First-principles data

At the DFT (PBEsol) level, the yttrium palladium platinum nitride Y4PdPtN4 (space group Cmmm, #65) shows a formation enthalpy of -1.5 eV per atom.
At the r2SCAN+rVV10 level, the molybdenum disilicide (101)/yttrium oxide (110) interface shows a shortest film–substrate distance of 1.72 angstrom and an interface dipole of 3.05 eV.
At the SCAN+rVV10 level, HgAsP (space group R3m, #160) (remark: doubtful: it includes the strain energy of another functional's geometry) shows a formation enthalpy of 0.1 eV per atom.
According to MACE-MPA-0 (machine-learned potential), ordered KZr0.5Ti0.5O3 (space group Cm, #8) (m/n superlattice, m = 1, n = 1) has a volume per atom of 14 Å3/atom.
According to r2SCAN+U shifted to the HSE06 gap, Cs2KUCl6 (space group Fm-3m) has a direct absorption coefficient at 589 nm of 0.00 per μm and a photovoltaic efficiency limit of a 0.5 μm film from direct optical transitions of 4.0 %.
According to HSE06 hybrid DFT, a vacant P site (Va_{P}) in ordered In0.5Al0.5P (space group P-4m2, #115) has a trap level Et − Ev (2-/-) of 2.22 eV and a trap depth Ec − Et (2-/-) of 0.05 eV.
According to r2SCAN meta-GGA, the Ba-Pt-Al compound BaPtAl3 (space group I4mm, #107) has a formation enthalpy of -0.7 eV per atom.
According to rev-vdW-DF2, TiOCl (space group Pmmn) (-1.5% uniaxial strain along [010]) has a total energy per atom referenced to zero strain of 3.497 meV atom⁻¹ and a longitudinal stress in uniaxial tension (+) or compression (−) of -4.098 GPa.
At the r2SCAN+rVV10 level, the lithium actinium plutonium telluride LiAcPuTe3 (space group P21/m, #11) shows a distance between the nearest lithium and tellurium atoms of 2.75 angstrom, a distance between the nearest plutonium and tellurium atoms of 3.15 angstrom and a distance between the nearest actinium and tellurium atoms of 3.33 angstrom.
According to r2SCAN+rVV10 with HSE06 band edges, Fm-3m NaF(100) on P63mc BeO(10-10), fit 2 has a VBO (NaF − BeO) of -1.98 eV and a CBO (NaF − BeO) of -2.74 eV.
At the r2SCAN+rVV10 level, HfSnMoTe6 (space group P-3) (no spin) shows a formation enthalpy of -0.5 eV per atom.
At the HSE06 hybrid DFT level, CaMgS2 (space group Pmma) shows a theoretical bandgap energy of 3.8 eV.
At the r2SCAN meta-GGA level, the scandium indium oxide ScInO3 (space group Pnma, #62) shows a rate of change of the band gap with pressure of 42.9 meV/GPa, a theoretical bandgap volume deformation potential αV of -6.82 eV, a theoretical V(∂Eg^dir/∂V) of -6.82 eV and a bulk modulus −V(∂P/∂V) of 159 GPa.
At the DFT-LDA level, PbBrI (space group R-3m) (-2% biaxial strain in the (0001) plane) shows a volume per atom of 35 Å3/atom.
According to r2SCAN with HSE06 band edges, a vacant La site (Va_{La}) in stillwellite-type LaGeBO5 (space group P31, #144) (remark: further charges may be stable) has an unpaired electron number in the q = +1 state of 0.00, an unpaired electron number in the q = -1 state of 0.00, an unpaired electron number in the q = -2 state of 1 and an unpaired electron number in the q = -3 state of 0.00.
According to r2SCAN meta-GGA, the sodium copper arsenide Na2CuAs (space group Cmcm, #63) has an electric field gradient (EFG) Vzz at sodium nuclei of -0.50 ×10²¹ V/m², an electric field gradient asymmetry η at the sodium nucleus of 0.42, a Na quadrupolar coupling constant CQ (absolute value) of 1.25 MHz, a maximum sodium nuclear quadrupole resonance (NQR) frequency of 0.645 MHz, an electric field gradient (EFG) Vzz at copper nuclei of -8.48 ×10²¹ V/m² and an electric field gradient asymmetry η at the copper nucleus of 0.26.